First-principles data

When CaNb3O8 (space group Cm) is calculated with r2SCAN, the Ca-projected ⟨ω_ph⟩ is 259 cm-1, the Nb-projected ⟨ω_ph⟩ is 241 cm-1 and the O-projected ⟨ω_ph⟩ is 400 cm-1.